Calculated properties

[PET-MAD-S 1.6 (machine-learned potential)] AgF3Rb2 in Immm: unit cell volume (Z = 2) = 233.1 Å³